Calculated properties

According to r²SCAN+rVV10, P63/mmc Ta2AlC(0001) on Cmc21 ZrGeTe4(010) (remark: this method failed a lab check: work of separation) has a work of separation per unit area of 2.35 J m-2.
According to r²SCAN+rVV10, RuSi (100) on a CaSO4 (010) substrate has a work of separation per unit area of 0.46 J m-2, a minimum interfacial distance of 2.26 angstrom and a potential step due to the interface dipole of 0.72 eV.